DFT results

Task: estimate the r2SCAN+U result for C<sub>2</sub>FeO<sub>6</sub>Rb (No. 148).
Answer: cell volume V (hexagonal axes) 392.1 Å³ and number of atoms in the cell 30

Task: estimate the r2SCAN+U+rVV10 result for VCl2·2H2O (C2/m).
Answer: cell volume V (Z = 2) 219.4 Å³

Q: What does PET-OMat-S (machine-learned potential) give for BeGe<sub>2</sub>PSb<sub>3</sub>Zn (No. 1)?
A: The unit cell volume (Z = 1) is 202.4 Å³.

Q: What does AM05 give for AgAlAu<sub>2</sub> (No. 123)?
A: The cell volume V is 65.00 Å³ and the number of atoms in the cell is 4.

Q: What does PET-MAD-S 1.6 (machine-learned potential) give for AlB2-type B<sub>2</sub>Ta (No. 191)?
A: The conventional cell volume (Z = 1) is 27.37 Å³.

Task: estimate the PBEsol result for CGe<sub>5</sub>Sn<sub>6</sub> (No. 156).
Answer: volume of the conventional unit cell 313.7 Å³ and number of atoms in the cell 12

Task: estimate the GFN1-xTB (tight binding) result for B<sub>5</sub>GaN<sub>3</sub>P<sub>3</sub> (No. 156).
Answer: volume of the conventional unit cell (12 atoms) 122.7 Å³

Q: What does PBEsol give for In<sub>2</sub>LuMgPd<sub>4</sub> (No. 166)?
A: The unit cell volume (hexagonal axes, Z = 3) is 414.1 Å³.

Q: What does PBEsol give for As<sub>3</sub>Mg<sub>2</sub>PPbSi (No. 1)?
A: The unit-cell volume (Z = 1) is 202.8 Å³.

Q: What does PBE give for Y4Sb2O (I4/mmm) (remark: doubtful)?
A: The cell volume (Z = 2) is 343.0 Å³ and the volume per atom is 24.50 Å³.

Q: What does optB88-vdW give for BaZn (No. 63)?
A: The conventional cell volume (8 atoms) is 274.6 Å³ and the volume per atom is 34.33 Å³.

Task: estimate the r2SCAN+rVV10 result for AlAs<sub>2</sub>CaNa (No. 36).
Answer: unit-cell volume (20 atoms) 483.4 Å³

Task: estimate the PBEsol result for B<sub>4</sub>CoFe<sub>3</sub> (No. 6).
Answer: unit cell volume 61.49 Å³ and number of atoms in the cell 8

Task: estimate the r2SCAN+D3(BJ)-ATM result for Cs<sub>2</sub>HKO<sub>8</sub>Te<sub>2</sub> (No. 12).
Answer: volume of the unit cell 549.2 Å³ and number of formula units Z 2

Q: What does PET-OMat-S (machine-learned potential) give for Mg2CdS2Se (Cmc21)?
A: The unit cell volume is 605.3 Å³, the number of formula units Z is 4 and the volume per atom is 25.22 Å³.

Q: What does SevenNet-0 (machine-learned potential) give for As<sub>4</sub>Ga<sub>3</sub>In (No. 38)?
A: The cell volume is 403.6 Å³ and the number of atoms in the cell is 16.